DFT results

Compound, Symmetry, Theory, Result
La₂Pd₃Al₅, "Ibam, orthorhombic", DFT-r2SCAN, states at the Fermi level per eV per atom of its element (La 5d) 0.78; states at the Fermi level per eV per atom of its element (La 4f) 0.079; states at the Fermi level per eV per atom of its element (Pd 4d) 0.23; states at the Fermi level per eV per atom of its element (Al 3p) 0.42
MgCoRuO₆, "P3̄1c, trigonal", r2SCAN+U, states at the Fermi level per eV per atom of its element (Co 3d) 0.24; states at the Fermi level per eV per atom of its element (Ru 4d) 0.77; states at the Fermi level per eV per atom of its element (O 2p) 0.22
A-site-ordered perovskite Cu₃Mn₄ThO₁₂, -, r2SCAN+U, states at the Fermi level per eV per atom of its element (Cu 3d) 0.10; states at the Fermi level per eV per atom of its element (Mn 3d) 0.49; states at the Fermi level per eV per atom of its element (Th 6d) 0.012; states at the Fermi level per eV per atom of its element (Th 5f) 0.008; states at the Fermi level per eV per atom of its element (O 2p) 0.11
CaY3Ir, P21/m, DFT-r2SCAN, states at the Fermi level per eV per atom of its element (Ca 3d) 0.67; states at the Fermi level per eV per atom of its element (Y 4d) 0.89; states at the Fermi level per eV per atom of its element (Ir 5d) 0.18
Ca₂La₇, "P3̄1m, trigonal", DFT-r2SCAN, states at the Fermi level per eV per atom of its element (Ca 3d) 0.51; states at the Fermi level per eV per atom of its element (La 5d) 0.86; states at the Fermi level per eV per atom of its element (La 4f) 0.089
Ni₃RhGa₄, "R3, rhombohedral", DFT-r2SCAN, states at the Fermi level per eV per atom of its element (Ni 3d) 0.69; states at the Fermi level per eV per atom of its element (Rh 4d) 0.61; states at the Fermi level per eV per atom of its element (Ga 4s) 0.082; states at the Fermi level per eV per atom of its element (Ga 4p) 0.33
C₄H₅EuN₂O₇S, "P2₁/c, monoclinic", r2SCAN+rVV10, states at the Fermi level per eV per atom of its element (Eu 5d) 0.014; states at the Fermi level per eV per atom of its element (Eu 4f) 2.10; states at the Fermi level per eV per atom of its element (C 2p) 0.13; states at the Fermi level per eV per atom of its element (O 2p) 0.034; states at the Fermi level per eV per atom of its element (N 2p) 0.021; states at the Fermi level per eV per atom of its element (H 1s) 0.00
Ni₃ZnB₂, "C2/m, monoclinic", DFT-r2SCAN, states at the Fermi level per eV per atom of its element (Ni 3d) 0.39; states at the Fermi level per eV per atom of its element (Zn 3d) 0.008; states at the Fermi level per eV per atom of its element (B 2p) 0.19
La₂PdGe₃, "Fmmm, orthorhombic", DFT-r2SCAN, states at the Fermi level per eV per atom of its element (La 5d) 0.99; states at the Fermi level per eV per atom of its element (La 4f) 0.087; states at the Fermi level per eV per atom of its element (Pd 4d) 0.24; states at the Fermi level per eV per atom of its element (Ge 4s) 0.013; states at the Fermi level per eV per atom of its element (Ge 4p) 0.27
ZrRuGa₂, "P2₁/m, monoclinic", DFT-r2SCAN, states at the Fermi level per eV per atom of its element (Zr 4d) 0.75; states at the Fermi level per eV per atom of its element (Ru 4d) 0.85; states at the Fermi level per eV per atom of its element (Ga 4s) 0.026; states at the Fermi level per eV per atom of its element (Ga 4p) 0.21
Hf₂TiPd₄As₄, "Pm, monoclinic", DFT-r2SCAN, states at the Fermi level per eV per atom of its element (Hf 5d) 0.22; states at the Fermi level per eV per atom of its element (Ti 3d) 0.30; states at the Fermi level per eV per atom of its element (Pd 4d) 0.062; states at the Fermi level per eV per atom of its element (As 4s) 0.004; states at the Fermi level per eV per atom of its element (As 4p) 0.051
Th₂Rh₆B, "Fm3̄m, cubic", DFT-r2SCAN, states at the Fermi level per eV per atom of its element (Th 6d) 0.18; states at the Fermi level per eV per atom of its element (Th 5f) 0.055; states at the Fermi level per eV per atom of its element (Rh 4d) 0.93; states at the Fermi level per eV per atom of its element (B 2p) 0.13
PtZn₆Ga₁₂, "R3̄, rhombohedral", DFT-r2SCAN, states at the Fermi level per eV per atom of its element (Pt 5d) 0.22; states at the Fermi level per eV per atom of its element (Zn 3d) 0.015; states at the Fermi level per eV per atom of its element (Ga 4s) 0.090; states at the Fermi level per eV per atom of its element (Ga 4p) 0.33
TiTaMoMn, "F4̄3m, cubic", DFT-r2SCAN, states at the Fermi level per eV per atom of its element (Ti 3d) 0.86; states at the Fermi level per eV per atom of its element (Ta 5d) 0.51; states at the Fermi level per eV per atom of its element (Mo 4d) 0.48; states at the Fermi level per eV per atom of its element (Mn 3d) 1.22
Ba₂Mg₁₆In, "R3m, rhombohedral", DFT-r2SCAN, states at the Fermi level per eV per atom of its element (Ba 5d) 1.12; states at the Fermi level per eV per atom of its element (In 5s) 0.036; states at the Fermi level per eV per atom of its element (In 5p) 0.57
Ag₂CoSn₃Se₈, "R3̄m, rhombohedral", DFT-r2SCAN, states at the Fermi level per eV per atom of its element (Ag 4d) 0.036; states at the Fermi level per eV per atom of its element (Co 3d) 0.85; states at the Fermi level per eV per atom of its element (Sn 5s) 0.039; states at the Fermi level per eV per atom of its element (Sn 5p) 0.017; states at the Fermi level per eV per atom of its element (Se 4p) 0.20
V₅CrFe₂, "I4/mmm, tetragonal", DFT-r2SCAN, states at the Fermi level per eV per atom of its element (V 3d) 0.49; states at the Fermi level per eV per atom of its element (Cr 3d) 0.32; states at the Fermi level per eV per atom of its element (Fe 3d) 0.22
HfRu4Al3, Pmmm, DFT-r2SCAN, states at the Fermi level per eV per atom of its element (Hf 5d) 0.19; states at the Fermi level per eV per atom of its element (Ru 4d) 1.18; states at the Fermi level per eV per atom of its element (Al 3p) 0.18
Ir₂Pt, "I4/mmm, tetragonal", DFT-r2SCAN, states at the Fermi level per eV per atom of its element (Ir 5d) 1.23; states at the Fermi level per eV per atom of its element (Pt 5d) 0.87
VWIr₆, "P4/mmm, tetragonal", DFT-r2SCAN, states at the Fermi level per eV per atom of its element (V 3d) 1.24; states at the Fermi level per eV per atom of its element (W 5d) 0.55; states at the Fermi level per eV per atom of its element (Ir 5d) 0.33
RbAmTe4, P4/nbm, r2SCAN+rVV10, states at the Fermi level per eV per atom of its element (Am 6d) 0.14; states at the Fermi level per eV per atom of its element (Am 5f) 1.43; states at the Fermi level per eV per atom of its element (Te 5s) 0.005; states at the Fermi level per eV per atom of its element (Te 5p) 0.30
Y₂PdSi₂, "C2/m, monoclinic", DFT-r2SCAN, states at the Fermi level per eV per atom of its element (Y 4d) 0.55; states at the Fermi level per eV per atom of its element (Pd 4d) 0.21; states at the Fermi level per eV per atom of its element (Si 3p) 0.24
Y₆CoRh, "Pmn2₁, orthorhombic", DFT-r2SCAN, states at the Fermi level per eV per atom of its element (Y 4d) 0.98; states at the Fermi level per eV per atom of its element (Co 3d) 0.61; states at the Fermi level per eV per atom of its element (Rh 4d) 0.23
Sm₂PdGa₁₂, "P4/nbm, tetragonal", DFT-r2SCAN, states at the Fermi level per eV per atom of its element (Sm 5d) 0.36; states at the Fermi level per eV per atom of its element (Pd 4d) 0.11; states at the Fermi level per eV per atom of its element (Ga 4s) 0.055; states at the Fermi level per eV per atom of its element (Ga 4p) 0.16
CaLa₂Au₈, "C2/m, monoclinic", DFT-r2SCAN, states at the Fermi level per eV per atom of its element (Ca 3d) 0.20; states at the Fermi level per eV per atom of its element (La 5d) 0.51; states at the Fermi level per eV per atom of its element (La 4f) 0.059; states at the Fermi level per eV per atom of its element (Au 5d) 0.040
ordered Ba₀.₂₅Sr₀.₇₅Au, "Im3̄m, cubic", DFT-r2SCAN, states at the Fermi level per eV per atom of its element (Ba 5d) 0.94; states at the Fermi level per eV per atom of its element (Sr 4d) 0.85; states at the Fermi level per eV per atom of its element (Au 5d) 0.050
InTa₄S₈, "P6₃/mmc, hexagonal", DFT-r2SCAN, states at the Fermi level per eV per atom of its element (In 5s) 0.023; states at the Fermi level per eV per atom of its element (In 5p) 0.035; states at the Fermi level per eV per atom of its element (Ta 5d) 0.92; states at the Fermi level per eV per atom of its element (S 3p) 0.13
SrZnGe, "P6̄m2, hexagonal", DFT-r2SCAN, states at the Fermi level per eV per atom of its element (Sr 4d) 0.48; states at the Fermi level per eV per atom of its element (Zn 3d) 0.011; states at the Fermi level per eV per atom of its element (Ge 4s) 0.006; states at the Fermi level per eV per atom of its element (Ge 4p) 0.28
Zr₆PdN, "P1̄, triclinic", DFT-r2SCAN, states at the Fermi level per eV per atom of its element (Zr 4d) 0.94; states at the Fermi level per eV per atom of its element (Pd 4d) 0.37; states at the Fermi level per eV per atom of its element (N 2p) 0.059
La₃YSe₄, "Cmmm, orthorhombic", r2SCAN+rVV10, states at the Fermi level per eV per atom of its element (La 5d) 0.85; states at the Fermi level per eV per atom of its element (La 4f) 0.22; states at the Fermi level per eV per atom of its element (Y 4d) 0.77; states at the Fermi level per eV per atom of its element (Se 4p) 0.069
ScMoAl, Amm2, DFT-r2SCAN, states at the Fermi level per eV per atom of its element (Sc 3d) 0.76; states at the Fermi level per eV per atom of its element (Mo 4d) 0.82; states at the Fermi level per eV per atom of its element (Al 3p) 0.26
YZr₂In, "P4/mmm, tetragonal", DFT-r2SCAN, states at the Fermi level per eV per atom of its element (Y 4d) 0.73; states at the Fermi level per eV per atom of its element (Zr 4d) 1.16; states at the Fermi level per eV per atom of its element (In 5s) 0.005; states at the Fermi level per eV per atom of its element (In 5p) 0.14